According to r²SCAN, Ti4ZnGe7 [I-4m2, tetragonal] has a states at the Fermi level of 0.37 per eV per atom. According to r2SCAN + spin-orbit coupling, Co2TaGa [Fm-3m] has an orbital moments (spins along a, Co) of 0.049 μB and an orbital moments (spins along a, Ta) of 0.002 μB. According to r2SCAN+rVV10, NaSmSe2 [R-3m, rhombohedral] has an isochoric specific heat at 298 K of 0.291 J/(g K). At the HSE06 level, HgCdS2 [Pna21, orthorhombic] shows a theoretical least direct gap of 1.32 eV, a theoretical band gap with spin-orbit coupling of 1.31 eV and a theoretical least direct gap with spin-orbit coupling of 1.31 eV. At the r²SCAN level, Na3VOS3 [Pnma, orthorhombic] shows a mean Bader charge (Na) of 0.88 e, a mean Bader charge (V) of 1.81 e, a mean Bader charge (O) of -1.07 e and a mean Bader charge (S) of -1.12 e. At the r2SCAN+D3(BJ) level, a neutral V interstitial in VSnPtS6 [Cm] (27-atom cell, from the pure elements) (remark: doubtful: it includes the strain energy of another functional's geometry) shows a defect formation energy of -3.0 eV. At the r2SCAN+rVV10 level, amorphous Ta–Hf–O (25.8 at.% Ta, 3.2 at.% Hf and 71 at.% O) (remark: a learned potential made the glass; this method failed its lab check; its conductivities tend to be low) shows a Allen-Feldman thermal conductivity (100 K) of 0.347 W/(m K), a Allen-Feldman thermal conductivity (150 K) of 0.461 W/(m K), a Allen-Feldman thermal conductivity (200 K) of 0.544 W/(m K), a Allen-Feldman thermal conductivity (250 K) of 0.605 W/(m K), a Allen-Feldman thermal conductivity (400 K) of 0.712 W/(m K) and a Allen-Feldman thermal conductivity (500 K) of 0.748 W/(m K). At the r2SCAN with HSE06 band edges level, Sm on Cd's site in MgCdSi2As4 [I-4] shows a unpaired electrons outside 4f shells (charge +1) of 0.00, a unpaired electrons outside 4f shells (charge 0) of 1 and a unpaired electrons outside 4f shells (charge -1) of 0.00. According to HSE06, BaCe2PdS5 [I4/mcm, tetragonal] has a theoretical least direct gap of 0.48 eV, a theoretical band gap with spin-orbit coupling of 0.37 eV and a theoretical least direct gap with spin-orbit coupling of 0.42 eV. According to r2SCAN+rVV10, K3AuI [P21/m] has a states at the Fermi level per eV per atom of its element (Au 5d) of 0.010 and a states at the Fermi level per eV per atom of its element (I 5p) of 0.044. At the r2SCAN+rVV10 shifted to the HSE06 gap level, C24H18CuN2O8 [P-1] shows a refractive index at 589 nm (at 18° from a) of 1.55, a refractive index at 589 nm (at 35° from b) of 1.96 and a refractive index at 589 nm (at 32° from c) of 2.01. At the r²SCAN level, CaCu2Al3 [P6/mmm, hexagonal] shows a nearest neighbours (Cu–Al) of 2.55 Å and a nearest neighbours (Ca–Cu) of 3.11 Å.